Rb3UPu2S6 [C2/m] by r2SCAN+rVV10 → theoretical electronic band gap 0.14 eV
Ag2TeCl6 [#146], ordered, space group R3, 33% unlike pairs by rev-vdW-DF2 (remark: doubtful: a label or description may not fit the structure that was computed) → theoretical electronic band gap 0.82 eV
Cd4TeSe3 [#25] by HSE06 → theoretical electronic band gap 1.28 eV
EuZn2P2 [#164] by PBE0 → theoretical electronic band gap 1.29 eV
Na3MnOS3 [#36] by HSE06 → theoretical electronic band gap 1.79 eV
Cd2ZnSeSTe [#5] by GW (G0W0@PBEsol) → theoretical electronic band gap 1.15 eV
Nb2AuAl3 [#166], lattice fixed to that of Nb2NiAl3 by PBEsol → theoretical electronic band gap 0.00 eV
SrCaCdBi2 [Cmc21] by HSE06 → theoretical electronic band gap 0.40 eV